GGA-PBEsol run on Cd5ZnTe2S2Se2 (Cm, no. 8) finished: volume of the unit cell = 664.9 Å³, number of atoms in the cell = 24
r2SCAN0 run on Cs2V2TeSSe4 (P1, no. 1) finished: volume of the unit cell = 319.8 Å³, number of atoms in the cell = 10, volume per atom = 31.98 Å³
r2SCAN meta-GGA run on Ca3Al2N4 (calcium aluminum nitride) (P212121, no. 19) finished: volume of the unit cell = 980.6 Å³, number of atoms in the cell = 72
r2SCAN+rVV10 run on NiCo2Se6 (C2/m) finished: volume of the unit cell = 340.6 Å³, number of formula units Z = 2
r2SCAN+rVV10 run on Ga2BiAs (gallium bismuth arsenide) (P-4m2, no. 115) finished: volume of the unit cell (Z = 1) = 107.0 Å³
HSE06 hybrid DFT run on Ag16Mg7CdO32 (silver magnesium cadmium oxide) (I-4, no. 82) finished: volume of the unit cell = 1300 Å³, number of atoms in the cell = 112
r2SCAN+rVV10 run on C14H12F2N6O2S (P-1, no. 2) finished: volume of the unit cell = 730.4 Å³, number of atoms in the cell = 74, volume per atom = 9.870 Å³
r2SCAN+rVV10 run on InSnBr4Cl (C2/m, no. 12) finished: volume of the unit cell (Z = 4) = 1068 Å³
PET-OMat-S (machine-learned potential) run on Ru2Pt3 (R-3m) finished: volume of the unit cell (hexagonal axes) = 223.1 Å³, number of atoms in the cell = 15
r2SCAN+rVV10 run on Bi2Zn2Sb4Te4Se2S5 (P-3m1, no. 164) finished: volume of the unit cell (Z = 1) = 518.9 Å³, volume per atom = 27.31 Å³
r2SCAN meta-GGA run on Be3Nb2N4 (beryllium niobium nitride) (P-3m1, no. 164) finished: volume of the unit cell (Z = 2) = 155.0 Å³, volume per atom = 8.610 Å³
GGA-PBEsol run on K2BeSnSe4 (potassium beryllium tin selenide) (I-42m, no. 121) finished: volume of the unit cell = 406.7 Å³, number of atoms in the cell = 16, volume per atom = 25.42 Å³
r2SCAN meta-GGA run on Mg2Zn2Se3Te (C2, no. 5) finished: volume of the unit cell = 415.5 Å³, number of formula units Z = 2
SevenNet-l3i5 (machine-learned potential) run on Ba2CuNi3P8 (P-4m2) finished: volume of the unit cell = 256.1 Å³, number of formula units Z = 1, volume per atom = 18.30 Å³
HSE06 hybrid DFT run on Na2ZnSiTe4 (I-4) finished: volume of the unit cell (Z = 2) = 530.6 Å³
GGA-PBEsol run on BaPd2Sn intermetallic (Pmmn, no. 59) finished: volume of the unit cell (Z = 2) = 200.5 Å³